Computed values

## KSO4 in P-1
BEEF-vdW results
energy of formation: -1.53 eV/atom
measured: formation enthalpy = -1918 kJ/mol for K2S2O8, or -1.657 eV/atom (triclinic)

## Ca5 Rh2 in C2/c
DFT-r2SCAN results
states at the Fermi level: 0.49 per eV per atom

## Bi3InMo2O12 in C2/c, F on O's site, site 8f at 0.05 0.29 0.53
r2SCAN with HSE06 band edges results
remark: further charges may be stable
transition level above valence band (+1/0): 2.94 eV
transition level below conduction band (+1/0): 1.02 eV

## Al5 Rh2 Zr1 in I4/mmm
DFT-r2SCAN results
electrons per atom (filled shells, Zr 4d): 3.5
band centre from the Fermi level (filled shells, Zr 4d): -2.08 eV
electrons per atom (filled shells, Rh 4d): 8.5
band centre from the Fermi level (filled shells, Rh 4d): -3.20 eV
electrons per atom (filled shells, Al 3p): 2.1
band centre from the Fermi level (filled shells, Al 3p): -3.75 eV

## La1 Na2 Te4 Y1 in P2/m
DFT-PBEsol results
volume: 32.1 Å³/atom

## As8 Au3 Ni1 in R-3
DFT-r2SCAN results
unscreened plasma energy of free electrons: 4.67 eV
least unscreened plasma energy over polarisations: 4.53 eV
lowest plasmon: 18.59 eV
sunlight absorbed by an opaque piece: 41 %
daylight through a 10 nm film: 15 %
width of hyperbolic range: 0.00 eV

## Al7 Pt5 in Amm2
SG4 results
volume: 14.9 Å³/atom

## S3 Sb8 Se9 in P-1
DFT-HSE06 results
undoped Seebeck coefficient (900 K): -546 μV/K